| formula | space group | case | method | remark | result |
|---|---|---|---|---|---|
| Ba8Al10O5(BO3)12 | P-1 | - | DFT (r2SCAN) | - | shear modulus μ 37.2 GPa; E 95.4 GPa; Poisson's ratio 0.28; density ρ 3.85 g/cm^3; inverse volume compressibility 72.3 GPa; elastic anisotropy index Aᵁ 0.69 |
| Fe3O2(O2)3 | R-3m | - | r2SCAN+U | - | fractional change in magnetic moment per fractional change in volume 0.16; inverse volume compressibility 156 GPa |
| Hf2SSe3 | P2/m | sheet, 1 layer thick | HSE06+D3 | - | average nearest-neighbor distance 2.608 Å; thickness excluding van der Waals radii 3.227 Å; unit-cell edge length a 3.712 Å; lattice parameter b 12.85 Å |
| BaMg6Sn4 | P-6m2 | - | DFT (r2SCAN) | - | CIE L* 82; a* value -3; b* coordinate in CIELAB colour space -3; C* (CIELAB color) 4 |
| cubic NiSi2(110)/cubic Ag2O(110) interface | - | - | r2SCAN+rVV10 with HSE06 band edges | this method failed a lab check: a barrier's change between two metals on one substrate | barrier height ΦBn 0.270 eV; barrier height ΦBp 0.761 eV |
| Cu2ZnGeSe2S2 | Pmn21 | point defect Sb_Ge, at the chemical potential limit most favorable to the defect | r2SCAN with HSE06 band edges | - | formation energy ΔEf with the Fermi level at the center of the bandgap 1.42 eV |
| HfTiWSi6 | P2 | - | PBEsol+DMFT | - | calculated Eg 0.00 eV |
| MgGeP2 | P-4m2 | at a temperature of 600 K | DFT (r2SCAN) | - | lattice contribution to the thermal conductivity along a within one grain of size 100 nm 9.9 W/m-K; intragranular κ_lat along the b axis (grain size 100 nm) 9.9 W/m-K; c-axis κph within one 100 nm crystallite 5.3 W/m-K |